Crystal, Theory, Remark, S_vib(300 K) [k_B per atom], Energy of zero-point motion [meV/atom]
a-Ge₅Sb₁₇Te₂₀Se₅₈, r2SCAN+rVV10, a learned potential made the glass, 5.50, 21.9
"a-Si₇₃C₂₇ (at.%, ρ = 2.199 g/cm³)", r2SCAN+rVV10, a learned potential made the glass, 1.92, 76.8
a-Ge₂₆Sb₃₀Se₄₄, r2SCAN+rVV10, a learned potential made the glass, 5.12, 24.1
amorphous 68SiO₂·26CaO·6MgO, r2SCAN+rVV10, a learned potential made the glass, 1.92, 93.3
a-As₁₈Sb₂₄Se₅₈, r2SCAN+rVV10, a learned potential made the glass, 5.28, 23.5
amorphous 57.8ZnO·15.6Ga₂O₃·19.7SiO₂·6.9GeO₂, r2SCAN+rVV10, a learned potential made the glass, 2.43, 72.9
amorphous Hf52Si32Sr16 oxide, r2SCAN+rVV10, a learned potential made the glass, 2.33, 77.1
a-Sb₂₇Se₇₃, r2SCAN+rVV10, -, 5.41, 22.4
amorphous Co57B32P11, r2SCAN meta-GGA, a learned potential made the glass, 2.54, 59.7
a-Ge₃₀Te₃₆Se₃₄, r2SCAN+rVV10, a learned potential made the glass, 5.24, 24.2
amorphous 55In₂O₃·24.8WO₃·20.2ZnO, r2SCAN+rVV10, a learned potential made the glass, 2.71, 63.0
"a-Si₅₆N₁₅H₂₉ (at.%, ρ = 2.368 g/cm³)", r2SCAN+rVV10, a learned potential made the glass, 1.61, 121
Co₈₂Zr₇B₆P₅ amorphous alloy, r2SCAN meta-GGA, a learned potential made the glass; some cells are partly ordered, 3.45, 39.9
Fe₅₉Nb₁₄B₂₇ amorphous alloy, r2SCAN meta-GGA, a learned potential made the glass, 2.92, 51.6
amorphous 40.8La₂O₃·59.2SrO, r2SCAN+rVV10, a learned potential made the glass, 3.42, 44.6
a-As₅Te₉Se₈₆, r2SCAN+rVV10, a learned potential made the glass, 5.47, 23.4
a-Si₂₁As₄₆Se₃₃, r2SCAN+rVV10, a learned potential made the glass, 4.23, 35.5
amorphous 69.3ZrO₂·26.1Ta₂O₅·4.6Lu₂O₃, r2SCAN+rVV10, a learned potential made the glass, 2.39, 69.2
a-(In₂O₃)₀.₅₀₄(SnO₂)₀.₄₉₆, r2SCAN+rVV10, a learned potential made the glass, 2.60, 63.1
Fe₅₉Cr₂₅Si₅B₁₁ amorphous alloy, r2SCAN meta-GGA, a learned potential made the glass, 3.19, 43.7
amorphous Ge37Sb14Te39Se10, r2SCAN+rVV10, a learned potential made the glass, 5.46, 21.2
amorphous 51.5SnO₂·17In₂O₃·19.9ZnO·11.7WO₃, r2SCAN+rVV10, a learned potential made the glass, 2.55, 66.1
a-Sb₁₈Se₅₃S₂₉, r2SCAN+rVV10, a learned potential made the glass, 4.98, 28.0
Co₆₀Ti₁₉Si₇B₁₄ amorphous alloy, r2SCAN meta-GGA, a learned potential made the glass, 3.03, 47.6
a-Ge₄₇Sb₉Te₁₅Se₂₉, r2SCAN+rVV10, a learned potential made the glass, 5.00, 24.8
a-(Al₂O₃)₀.₆₃₉(TiO₂)₀.₃₆₁, r2SCAN+rVV10, a learned potential made the glass, 1.67, 87.3
amorphous Ge30As28Si12Se30, r2SCAN+rVV10, a learned potential made the glass, 4.35, 32.1
amorphous 40.8Nb₂O₅·25.4ZrO₂·33.8TeO₂, r2SCAN+rVV10, a learned potential made the glass, 2.45, 68.8
amorphous 19.2Al₂O₃·38.5SiO₂·33.3MgO·9P₂O₅, r2SCAN+rVV10, a learned potential made the glass, 1.73, 95.2
amorphous 60.6ZrO₂·21.2Nb₂O₅·18.2TiO₂, r2SCAN+rVV10, a learned potential made the glass, 2.21, 70.9
amorphous 52SnO₂·32.4ZnO·11Ga₂O₃·4.6In₂O₃, r2SCAN+rVV10, a learned potential made the glass, 2.49, 65.9
a-Sb₃₄Se₆₆, r2SCAN+rVV10, -, 5.40, 21.9